## orthorhombic magnesium silicon nitride
PBE+D3(BJ) results
unit cell volume: 171.5 Å³
number of formula units Z: 4

## Sr-åkermanite (distrontium magnesium disilicate) (P-42_1m, #113)
HSE06+D3 results
cell volume: 323.0 Å³
number of atoms in the cell: 24

## AgGa2ITe3 (Cm, #8)
DFT-r2SCAN results
volume of the unit cell (Z = 2): 469.0 Å³
volume per atom: 33.50 Å³

## tetrafluorogermane (C2/c, #15)
rVV10 results
remark: doubtful: two programs disagree under rVV10
unit-cell volume: 285.5 Å³
number of formula units Z: 4
volume per atom: 14.28 Å³

## Nb2S3Se (P-3m1, #164)
GFN1-xTB (tight binding) results
cell volume: 199.9 Å³
number of atoms in the cell: 12

## CdMn4O8 (C2/m, #12)
MACE-MPA-0 (machine-learned potential) results
unit cell volume: 344.1 Å³
number of atoms in the cell: 26

## Al4MnPt3Y2 (P-4m2, #115)
DFT-r2SCAN results
unit-cell volume (10 atoms): 183.6 Å³

## Ti3N2 (R-3c)
DFT-r2SCAN results
cell volume V (hexagonal axes): 333.7 Å³
number of formula units Z: 6

## N2OZr2 (C2/m, #12)
r2SCAN+rVV10 results
conventional cell volume (Z = 4): 292.6 Å³

## indium tellurate (P321, #150)
r2SCAN+rVV10 results
volume of the conventional unit cell: 331.0 Å³
number of atoms in the cell: 27

## NaSTeY (Cmmm, #65)
DFT-PBEsol results
unit cell volume (Z = 4): 410.8 Å³

## Cs2RbInAs2 (Ibam)
r2SCAN+rVV10 results
cell volume V: 901.2 Å³
number of atoms in the cell: 24

## Hf3Mn2 (I4/mmm, #139)
DFT-r2SCAN results
conventional cell volume (Z = 2): 190.3 Å³

## Ge4S3Sn2Te3 (P3m1, #156)
DFT-r2SCAN results
unit cell volume: 311.9 Å³
number of formula units Z: 1

## IrPdPt2 (P4/mmm, #123)
PET-OMat-S (machine-learned potential) results
cell volume V (4 atoms): 60.93 Å³

## B5CMg3 (P-62m, #189)
DFT-r2SCAN results
cell volume V: 82.26 Å³
number of atoms in the cell: 9

## CsN2V (Fd-3m, #227)
DFT-PBEsol results
conventional cell volume: 567.3 Å³
number of formula units Z: 8

## Hf4Se5S3 (Pm)
HSE06+D3(BJ) results
volume of the unit cell: 277.5 Å³
number of formula units Z: 1

## Mo4RhB4 (Pmmm)
DFT-r2SCAN results
unit cell volume (9 atoms): 102.0 Å³

## L10 AuPd (P4/mmm, #123)
DFT-r2SCAN results
cell volume (2 atoms): 32.41 Å³
volume per atom: 16.21 Å³

## In2N3Nb4 (R-3m, #166)
DFT-r2SCAN results
unit cell volume (hexagonal axes, Z = 3): 378.8 Å³

## Ba3F8Ra (Pm-3m, #221)
PET-MAD-S 1.6 (machine-learned potential) results
unit cell volume: 243.8 Å³
number of atoms in the cell: 12

## K3TiBr7 (Cm)
r2SCAN+rVV10 results
unit cell volume (22 atoms): 717.4 Å³
volume per atom: 32.61 Å³

## Mo3Nb4Pt (Pmmm, #47)
DFT-HSE06 results
volume of the unit cell (Z = 1): 131.7 Å³